Crystal; System; Method; Remark; E_t − E_V, vertical transition 0 → -1 [eV]; E_c − E_vert(0→-1) [eV]
non-crystalline O-Te (33.3 at.% Te, balance O); fluorine at an interstitial site, avg. over sites; HSE06 hybrid DFT; "this method missed its lab check; a learned potential made the glass"; 2.32; 1.60